Calculated properties

With r²SCAN, we obtain for AlAg2NaF6 (#148) a distance to the convex hull of 0.0 meV/atom, a cohesive energy of 4.22 eV/atom and a mass density of 5.10 g cm⁻³.

Calculations on C12H10Cu2N4O8 (#14) with r²SCAN+rVV10 yield a distance to the convex hull of 236 meV/atom, a cohesive energy of 5.04 eV/atom and a mass density of 2.23 g cm⁻³.

With r²SCAN+rVV10, we obtain for sodium hexahydroxyplatinate (Na2Pt(OH)6) (#147) a distance to the convex hull of 0.0 meV/atom, a cohesive energy of 3.86 eV/atom, a mass density of 4.37 g cm⁻³ and a DFT+SOC formation energy of -1.230 eV/atom.

With r²SCAN, we obtain for Al3CuK2F12 (#166) a distance to the convex hull of 64 meV/atom, a cohesive energy of 4.88 eV/atom and a mass density of 3.15 g cm⁻³.

Calculations on TlUAs2O8 (#164) with r²SCAN+U yield a distance to the convex hull of 37 meV/atom and a mass density of 5.45 g cm⁻³.

Calculations on Sr2MnUS5 (Cmc21) with r²SCAN yield a distance to the convex hull of 25 meV/atom, a cohesive energy of 4.95 eV/atom, a mass density of 4.74 g cm⁻³ and a DFT+SOC formation energy of -1.947 eV/atom.

Calculations on CrAgCs2Cl6 (#225) with r²SCAN+U+rVV10 yield a distance to the convex hull of 0.0 meV/atom and a mass density of 4.06 g cm⁻³.

With r²SCAN+rVV10, we obtain for SnHgBaSe4 (#40) a distance to the convex hull of 0.0 meV/atom, a cohesive energy of 3.45 eV/atom, a mass density of 5.85 g cm⁻³ and a DFT+SOC formation energy of -0.988 eV/atom. Experiment gives SnHgBaSe4 (orthorhombic) a density of 5.918 g/cm³ (calculated from X-ray cell).

With r²SCAN, we obtain for CrNaFr2H6 (#164) a distance to the convex hull of 0.0 meV/atom, a mass density of 4.32 g cm⁻³ and a DFT+SOC formation energy of -0.263 eV/atom.

Calculations on CsS2 (#122) with r²SCAN+rVV10 yield a distance to the convex hull of 37 meV/atom, a cohesive energy of 3.15 eV/atom and a mass density of 3.11 g cm⁻³.

Calculations on ScRb2CsCl6 (#14) with r²SCAN+rVV10 yield a distance to the convex hull of 42 meV/atom, a cohesive energy of 3.88 eV/atom and a mass density of 2.86 g cm⁻³.

Calculations on Ag2NaI3 (#9) with r²SCAN+rVV10 yield a distance to the convex hull of 63 meV/atom, a cohesive energy of 2.58 eV/atom, a mass density of 4.61 g cm⁻³ and a DFT+SOC formation energy of -0.592 eV/atom.

Calculations on FeLi2F5 (#15) with r²SCAN+U yield a distance to the convex hull of 8 meV/atom and a mass density of 3.27 g cm⁻³.

With r²SCAN+U+rVV10, we obtain for C12H16I3KMnO15 (#1) a distance to the convex hull of 160 meV/atom, a mass density of 2.59 g cm⁻³ and a DFT+SOC formation energy of -0.823 eV/atom.

Calculations on SrCd(OH)2Cl2 (P3m1) with r²SCAN+rVV10 yield a distance to the convex hull of 34 meV/atom, a cohesive energy of 3.86 eV/atom and a mass density of 3.90 g cm⁻³.

Calculations on RbPuSnSe3 (P21/m) with r²SCAN+rVV10 yield a distance to the convex hull of 38 meV/atom, a cohesive energy of 4.02 eV/atom, a mass density of 5.65 g cm⁻³ and a DFT+SOC formation energy of -1.318 eV/atom.